At the r2SCAN+D3(BJ) level, B1 F2 in P2_1/c (at 4 GPa) shows a lowest optical phonon at the zone centre (negative if imaginary) of 22.14 cm⁻¹.

At the r2SCAN+rVV10 level, Ge1 S4 Te1 in P-1 shows a volume of 27 Å³ per atom.

According to HSE06, F1 In1 S4 Sb2 in C2/m has a theoretical band gap of 1.9 eV.

According to r2SCAN+rVV10, LaAlTe3 in C2/m has a mean on site force constant (La) of 84 N/m, a mean on site force constant (Al) of 128 N/m and a mean on site force constant (Te) of 94 N/m.